First-principles data

LaMgBePN4 in P1 by r2SCAN+U, at the ground state's structure => estimated depth of Ce³⁺'s 5d level below the conduction band 0.33 eV